Calculated properties

## Ni1 O10 Te2 V2 in P-1
r2SCAN+U and HSE06 results
high-frequency dielectric constant: 5.26
ionic dielectric constant: 17.0
n: 2.29
birefringence Δn: 0.282
sub-gap reflectivity R: 0.154
αe: 25.0 Å³ per formula unit